Computed values

[DFT-r2SCAN] B2 AlIr in Pm-3m, no. 221: states at Fermi level with spin-orbit coupling = 0.18 per eV per atom, cohesive energy with spin-orbit coupling = 6.00 eV/atom
[r2SCAN+rVV10] hexagonal BaBr2 in P-62m, at 300 K: lattice thermal conductivity within one 100 nm grain (a) = 0.49 W/(m K), lattice thermal conductivity within one 100 nm grain (b) = 0.49 W/(m K), lattice thermal conductivity within one 100 nm grain (c) = 0.65 W/(m K)
[DFT-r2SCAN] MgTa2Pd9 in I4/mmm: volume = 15.3 Å³/atom
[DFT-r2SCAN] Ba2Au6ZnSn in C2/m: resistivity times mean free path along worst axis = 48.4 ×10⁻¹⁶ Ω m²